DFT results

Mg7CdO8 (P4/mmm) was studied in hybrid DFT (HSE06), where its total spin moment equals 0.00 μB per formula unit.
tetragonal Mn4CrNb5 (P4/mmm) was studied in DFT (PBEsol), where its total spin moment equals 0.31 μB per formula unit.
LiNiSbO4 (Imma) was studied in DFT (r2SCAN), where its total spin moment equals 0.00 μB per formula unit.
SrBi15Ti12O48 (P1) was studied in DFT (r2SCAN), where its total spin moment equals 1.00 μB per formula unit.
orthorhombic AlCo5Si2 (Immm) was studied in DFT (PBEsol), where its total spin moment equals 3.54 μB per formula unit.
Within DFT (r2SCAN), triclinic V5K2O10 (P1) (remark: another spin order may be lower) is found to have a total spin moment of 1.00 μB per formula unit.
Within r2SCAN+rVV10, trigonal Ta2CSeS (P3m1) is found to have a total spin moment of 0.00 μB per formula unit.
Within DFT (r2SCAN), tetragonal PdCeN (P4/nmm) is found to have a total spin moment of 0.00 μB per formula unit.